We ran r2SCAN meta-GGA on AsLa3S6 in #36 and found that its powder SHG coefficient is 28.8 pm/V, its maximum second-order NLO coefficient d for co-polarized fundamental and SH waves is 66.5 pm/V and its Miller's delta is 0.213 pm/V.